Computed values

r2SCAN+rVV10 predicts that TlTbTe2 (R-3m, no. 166) (at 300 K) has a median mean free path of heat-carrying phonons of 17 nm, a v_median of heat-carrying phonons of 1.4 km s⁻¹ and a median phonon lifetime (heat-carrying modes) of 11 ps. r2SCAN meta-GGA gives kyawthuite (bismuth antimonate) (C2/c, no. 15) (at 300 K) a median mean free path of heat-carrying phonons of 40 nm, a v_median of heat-carrying phonons of 2.4 km s⁻¹ and a median phonon lifetime (heat-carrying modes) of 16 ps. r2SCAN meta-GGA predicts that zinc sulfide (P3m1, no. 156) (at 300 K) has a median mean free path of heat-carrying phonons of 320 nm, a v_median of heat-carrying phonons of 2.8 km s⁻¹ and a median phonon lifetime (heat-carrying modes) of 120 ps. r2SCAN meta-GGA gives herderite (CaBe(PO4)F) (at 600 K) a median mean free path of heat-carrying phonons of 6.8 nm, a v_median of heat-carrying phonons of 3.6 km s⁻¹ and a median phonon lifetime (heat-carrying modes) of 1.8 ps. r2SCAN+U gives Ni2CoTeO6 (R3) (at 300 K) a median mean free path of heat-carrying phonons of 61 nm, a v_median of heat-carrying phonons of 3.4 km s⁻¹ and a median phonon lifetime (heat-carrying modes) of 15 ps. r2SCAN+rVV10 predicts that SnGe7Te8 (R3m) (at 300 K) has a median mean free path of heat-carrying phonons of 16 nm, a v_median of heat-carrying phonons of 1.6 km s⁻¹ and a median phonon lifetime (heat-carrying modes) of 9.1 ps. r2SCAN+U+rVV10 predicts that RbMn2Cl5 (Cmcm, no. 63) (at 300 K) has a median mean free path of heat-carrying phonons of 14 nm, a v_median of heat-carrying phonons of 2.0 km s⁻¹ and a median phonon lifetime (heat-carrying modes) of 4.6 ps. r2SCAN meta-GGA gives BeGeP2 (I-42d, no. 122) (at 600 K) a median mean free path of heat-carrying phonons of 210 nm, a v_median of heat-carrying phonons of 3.8 km s⁻¹ and a median phonon lifetime (heat-carrying modes) of 50 ps. r2SCAN meta-GGA gives thulium oxide (Ia-3, no. 206) (at 300 K) a median mean free path of heat-carrying phonons of 170 nm, a v_median of heat-carrying phonons of 2.6 km s⁻¹ and a median phonon lifetime (heat-carrying modes) of 52 ps. r2SCAN meta-GGA predicts that Li2O (Fm-3m) (at 300 K) has a median mean free path of heat-carrying phonons of 11 nm, a v_median of heat-carrying phonons of 5.7 km s⁻¹ and a median phonon lifetime (heat-carrying modes) of 1.9 ps. r2SCAN meta-GGA gives Ca2AlNbO6 (P2_1/c, no. 14) (at 600 K) a median mean free path of heat-carrying phonons of 14 nm, a v_median of heat-carrying phonons of 4.1 km s⁻¹ and a median phonon lifetime (heat-carrying modes) of 2.7 ps. r2SCAN+U predicts that barium iron niobate (P6_3/mmc, no. 194) (at 600 K) has a median mean free path of heat-carrying phonons of 14 nm, a v_median of heat-carrying phonons of 3.0 km s⁻¹ and a median phonon lifetime (heat-carrying modes) of 3.5 ps. r2SCAN+U+rVV10 predicts that MoOF3 (Cm) (at 300 K) has a median mean free path of heat-carrying phonons of 10 nm, a v_median of heat-carrying phonons of 3.1 km s⁻¹ and a median phonon lifetime (heat-carrying modes) of 3.0 ps. r2SCAN meta-GGA predicts that zircon-type cerium(IV) silicate (at 600 K) has a median mean free path of heat-carrying phonons of 16 nm, a v_median of heat-carrying phonons of 3.5 km s⁻¹ and a median phonon lifetime (heat-carrying modes) of 4.5 ps. r2SCAN+U predicts that NiSn(BO3)2 (R-3, no. 148) (at 600 K) has a median mean free path of heat-carrying phonons of 27 nm, a v_median of heat-carrying phonons of 3.9 km s⁻¹ and a median phonon lifetime (heat-carrying modes) of 6.3 ps. r2SCAN meta-GGA gives Ni (Fm-3m) (at 600 K) a median mean free path of heat-carrying phonons of 8.5 nm, a v_median of heat-carrying phonons of 2.7 km s⁻¹ and a median phonon lifetime (heat-carrying modes) of 2.6 ps. r2SCAN meta-GGA gives rhombohedral neodymium oxyfluoride (R-3m, no. 166) (at 600 K) a median mean free path of heat-carrying phonons of 13 nm, a v_median of heat-carrying phonons of 2.9 km s⁻¹ and a median phonon lifetime (heat-carrying modes) of 4.3 ps. r2SCAN meta-GGA gives Ta3AlC2 (P6_3/mmc, no. 194) (at 600 K) a median mean free path of heat-carrying phonons of 43 nm, a v_median of heat-carrying phonons of 2.3 km s⁻¹ and a median phonon lifetime (heat-carrying modes) of 20 ps. r2SCAN meta-GGA predicts that SrGaPO (P6_3mc, no. 186) (at 600 K) has a median mean free path of heat-carrying phonons of 16 nm, a v_median of heat-carrying phonons of 2.7 km s⁻¹ and a median phonon lifetime (heat-carrying modes) of 6.3 ps. r2SCAN meta-GGA gives Sr5Cr2N6 (C2/c, no. 15) (at 600 K) a median mean free path of heat-carrying phonons of 1.8 nm, a v_median of heat-carrying phonons of 1.7 km s⁻¹ and a median phonon lifetime (heat-carrying modes) of 1.3 ps. r2SCAN meta-GGA predicts that SrSc2O4 (Cmcm) (at 300 K) has a median mean free path of heat-carrying phonons of 32 nm, a v_median of heat-carrying phonons of 3.8 km s⁻¹ and a median phonon lifetime (heat-carrying modes) of 7.4 ps. r2SCAN meta-GGA predicts that ZnAl4O7 (C2/c) (at 300 K) has a median mean free path of heat-carrying phonons of 35 nm, a v_median of heat-carrying phonons of 3.7 km s⁻¹ and a median phonon lifetime (heat-carrying modes) of 7.1 ps. r2SCAN+rVV10 gives Cd4Te3S (Pmm2, no. 25) (at 300 K) a median mean free path of heat-carrying phonons of 100 nm, a v_median of heat-carrying phonons of 1.6 km s⁻¹ and a median phonon lifetime (heat-carrying modes) of 69 ps. r2SCAN meta-GGA predicts that IrGe (Pnma, no. 62) (at 600 K) has a median mean free path of heat-carrying phonons of 13 nm, a v_median of heat-carrying phonons of 2.2 km s⁻¹ and a median phonon lifetime (heat-carrying modes) of 5.3 ps.